According to DFT-r2SCAN, CaLaPtCu (Amm2) has a Cu 3d orbital occupancy per atom of 9.8 and an occupied Cu 3d band center relative to the Fermi level of -2.99 eV.